compound; space group; method; result
Cs2IBr7; I4/mmm; r²SCAN+rVV10; "electric field gradient Vzz at Cs 0.32 ×10²¹ V/m²; quadrupole asymmetry parameter for cesium 0.00; Cs quadrupolar coupling magnitude 0.026 MHz; highest ν_NQR(Cs) 0.006 MHz; electric field gradient Vzz at I -137 ×10²¹ V/m²; quadrupole asymmetry parameter for iodine 0.00"
CH₃N₅OZn; Pbcm; r²SCAN+rVV10; "electric field gradient Vzz at O -12.4 ×10²¹ V/m²; quadrupole asymmetry parameter for oxygen 0.92; O quadrupolar coupling magnitude 7.69 MHz; highest ν_NQR(O) 2.06 MHz"